Calculated properties

Task: estimate the r²SCAN+DMFT at 600 K with a fixed double counting result for As4CoFe3 (space group Pm) (double counting: fixed, bands: r2scan, kelvin: 600) (remark: with mostly assumed scattering).
Answer: paramagnet's electronic thermal conductivity at 600 K by DMFT 10.5 W/(m K)